Calculated properties

According to HSE06 hybrid DFT, Zn4Hf4BiSb3 (I4mm, tetragonal) has an average DOS within approximately ±0.4 eV of the Fermi level of 0.316 states/eV per atom and an alloy formation enthalpy from the P4/nmm parent compounds ZnHfBi and ZnHfSb of 4.255 meV atom⁻¹.
According to r2SCAN meta-GGA, CeCu2In (Fm-3m, cubic) has a single-axis rms displacement u_rms (Ce, 0 K) of 0.035 angstrom, a single-axis rms displacement u_rms (Cu, 0 K) of 0.056 angstrom and a single-axis rms displacement u_rms (In, 0 K) of 0.039 angstrom.
According to r²SCAN+SOC, electrons as charge carriers in La2Ti2O7 (Cmc21, orthorhombic) has a peak τ-scaled power factor σS²/τ at 300 K under the constraint abs(S) ≥ 100 μV K⁻¹ of 7.0 ×10¹⁰ W/(m K² s).
At the v2-sregTM level, Y4SeO2 (R-3m, rhombohedral) (+0.5% biaxial strain in the (11-20) plane) shows an average DOS within approximately ±0.2 eV of the Fermi level of 0.479 states/eV per atom.
According to r²SCAN+U+rVV10 shifted to the HSE06 gap, ScCrBr6 (P-31c) has a refractive index n (λ → ∞) of 2.07, an ε_inf of 4.30, an index of refraction n for 589 nm light of 2.18, a birefringence Δn at long wavelengths of 0.072, a Δn at 589 nm of 0.096 and an Abbe number Vd of 12.
At the r²SCAN with HSE06 band edges level, ScNi on SiGe(001) (remark: this method failed its lab check) shows an n-type Schottky barrier height of 0.22 eV and a p-type Schottky barrier height of 0.82 eV.
At the r²SCAN+rVV10 level, amorphous TiZrYLuOx (Ti:Zr:Y:Lu = 38:28:21:13) (remark: a learned potential made the glass) shows a density ρ of 5.49 g/cm3.
At the r2SCAN meta-GGA level, the Va_S–Re_Mo center in 2H-MoS2 shows an ε(+/0) − Ev of -0.01 eV and an ε(0/-) − Ev of 0.65 eV.
According to DFT (PBEsol), a (001) slab of HfNi2Te3 (C2/m, monoclinic) (21.3 Å film) has an average DOS within approximately ±0.2 eV of the Fermi level of 0.811 states/eV per atom.
According to r²SCAN+rVV10, La6PdCl11 (C2/m) has a saturation magnetisation μ_0M_s of 0.023 T.
At the r2SCAN meta-GGA level, Nb5Rh4Au (P4/mmm, tetragonal) shows a distance between the nearest niobium and rhodium atoms of 2.77 angstrom and a NN Au–Au separation of 2.84 angstrom.
According to r2SCAN meta-GGA, Rb2PbPu3O12 (R-3m, rhombohedral) has an electron effective mass m* of 10.00 m0.
At the r²SCAN+SOC level, hole-type charge carriers in MgInF5 (C2/c, monoclinic) (remark: The holes are so heavy that they may hop rather than move in bands, which the calculation assumes) shows a peak thermoelectric power factor per relaxation time at 300 K of 13 ×10¹⁰ W/(m K² s), a peak thermoelectric power factor per relaxation time at 600 K of 15 ×10¹⁰ W/(m K² s) and a peak thermoelectric power factor per relaxation time at 900 K of 15 ×10¹⁰ W/(m K² s).
According to r²SCAN+rVV10 shifted to the HSE06 gap, C10H4O2S4 (P-1, triclinic) has a computed E_onset − Eg of 0.03 eV, a photon energy at which the direct absorption coefficient reaches 10 μm⁻¹ of 3.36 eV and an ideal solar conversion efficiency of a 0.5 micron thick PV cell without phonon-assisted absorption of 25.5 %.
At the r²SCAN+rVV10 level, a cubic CaF2(110)/orthorhombic GdScO3(100) junction shows a work of separation per unit area of 1.25 J m-2, a shortest distance across the interface of 2.24 angstrom and an interface dipole barrier of -1.57 eV.
At the r²SCAN+rVV10 level, K3SnGe2Br9 (P-3m1, trigonal) shows an energy above the convex hull of 71 meV atom⁻¹, an atomisation energy per atom of 2.99 eV/atom, a density ρ of 3.57 g/cm3 and a heat of formation with spin-orbit effects included of -1.140 eV/atom.